DFT results

PET-MAD-S 1.6 (machine-learned potential) run on Al5BN6 (P3m1, no. 156) finished: conventional cell volume = 116.4 Å³, number of atoms in the cell = 12
PET-OMat-S (machine-learned potential) run on CsB2C6 (Amm2, no. 38) finished: conventional cell volume = 285.3 Å³, number of formula units Z = 2